Formula, Symmetry, Functional, Result
orthorhombic Na8PdBi7Sb2, Pmma, r²SCAN+rVV10, unit cell volume 960.1 Å³; number of atoms in the cell 36; volume per atom 26.67 Å³
tetragonal CsNb2HO5, I41md, r2SCAN, unit cell volume (Z = 4) 572.4 Å³; volume per atom 15.90 Å³
cubic Rb2TaNbO6, Fm-3m, r2SCAN, unit cell volume (40 atoms) 527.6 Å³
monoclinic RbKNa2MgZn3P4, Cm, r2SCAN, unit cell volume 543.1 Å³; number of formula units Z 2